Computed values

Mg3STe2 (P3m1) by GAM → conduction-band effective mass 0.25 mₑ
HfZr₇N₈O₄ (Imm2, no. 44) by MS-B86bl (remark: doubtful) → conduction-band effective mass 0.34 mₑ
LiLa2CuO2Se2 (P-4m2) by PBEsol+D3(BJ) (remark: doubtful) → conduction-band effective mass 0.46 mₑ
ordered BaAs₀.₅P₃.₅ (P1, no. 1) by TM → conduction-band effective mass 0.73 mₑ
TlMgBiBr₆ (P312, no. 149) by AM05 → conduction-band effective mass 0.89 mₑ
YCoZn₄ (F4̄3m, no. 216) by rSCAN (remark: doubtful: the gap is so narrow that the bands may be inverted) → conduction-band effective mass 0.78 mₑ
PuZn₃As₃ (R3̄, no. 148) by r2SCAN meta-GGA → conduction-band effective mass 13.00 mₑ
InSbS₃Se (P1, no. 1) by DFT-LDA → conduction-band effective mass 0.34 mₑ
Cs₂AgIrCl₆ (Fm3̄m, no. 225) by DFT (PBEsol) → conduction-band effective mass 0.37 mₑ
TlBa₂PrCu₂O₇ (P4/mmm, no. 123) by r2SCAN meta-GGA → conduction-band effective mass 0.96 mₑ
Ba4Ti3O10 (Fmm2) by r2SCAN meta-GGA → conduction-band effective mass 1.40 mₑ
Ba₂ZnB₂S₆ (C2/m, no. 12) by r2SCAN meta-GGA → conduction-band effective mass 0.69 mₑ
CeAc₂UO₈ (P2/m, no. 10) by r2SCAN meta-GGA → conduction-band effective mass 4.60 mₑ
Ba₂SiP₂ (P2₁/c, no. 14) by r2SCAN+rVV10 → conduction-band effective mass 0.47 mₑ
Cs₂NaPuCl₆ (I4/m, no. 87) by r2SCAN+rVV10 → conduction-band effective mass 40.00 mₑ
PbSrInSbO₆ (F4̄3m, no. 216), at the lattice parameters of PbSrBiSbO₆ by r2SCAN meta-GGA → conduction-band effective mass 0.21 mₑ